Within r2SCAN, orthorhombic Pd2CoTi3Ge3 [Amm2] is found to have a N(E) within ~0.2 eV of EF of 0.755 states/eV per atom.

D022 Ni3Nb (uniaxial [001] strain of +1%) was studied in r2SCAN+rVV10, where its N(E) within ~0.2 eV of EF equals 0.394 states/eV per atom, its ⟨vF⟩ equals 4.233 10⁵ m/s, its strain energy equals 0.818 meV per atom and its stress along the uniaxial loading direction (positive for tension) equals 2.259 GPa.

Within r2SCAN+SOC, tetragonal Cr4W4Ta [I4/mmm] (-2% (001) biaxial strain) is found to have a N(E) within ~0.2 eV of EF of 0.479 states/eV per atom.

Within LDA, rhombohedral MoCu2I6 [R-3] is found to have a N(E) within ~0.2 eV of EF of 0.536 states/eV per atom, a DOS spin polarization near EF of 93.48 % and a largest atomic spin magnetic moment of 1.751 μ_B.

tetragonal GaZn2Ag4Mg [P4/mmm] was studied in optPBE-vdW, where its N(E) within ~0.2 eV of EF equals 0.286 states/eV per atom.

rhombohedral SnHg4S3Te2 [R3m] was studied in rev-vdW-DF2, where its N(E) within ~0.2 eV of EF equals 0.346 states/eV per atom.

hexagonal Mg2Ge (magnesium germanide) [P-62m] was studied in TASK, where its N(E) within ~0.2 eV of EF equals 0.086 states/eV per atom.

The (110) surface of AgIn4 [I4/m] (14.6 Å film) was studied in mTASK (remark: doubtful: the k-mesh, or the interpolation on it, may be too coarse), where its N(E) within ~0.2 eV of EF equals 0.394 states/eV per atom.

Within r2SCAN+rVV10, a (0001)-oriented hexagonal Fe3As surface [P63/mmc] (10.5 Å thick layer) is found to have a N(E) within ~0.2 eV of EF of 0.671 states/eV per atom, a DOS spin polarization near EF of -45.34 % and a largest atomic spin magnetic moment of 2.952 μ_B.

a (001)-oriented monoclinic SnPd8Pt2 surface [C2/m] (11.9 Å thick layer) was studied in r2SCAN+rVV10, where its N(E) within ~0.2 eV of EF equals 1.299 states/eV per atom.

Within r2SCAN, tetragonal AlNi8 [I4/mmm] (in the Cr8Al lattice) is found to have a N(E) within ~0.2 eV of EF of 1.211 states/eV per atom, a DOS spin polarization near EF of -63.47 % and a largest atomic spin magnetic moment of 0.575 μ_B.

orthorhombic PtFeMnTi [Pmmm] was studied in PBEsol, where its N(E) within ~0.2 eV of EF equals 0.818 states/eV per atom, its ⟨vF⟩ equals 2.625 10⁵ m/s, its DOS spin polarization near EF equals -20.15 % and its largest atomic spin magnetic moment equals 2.954 μ_B.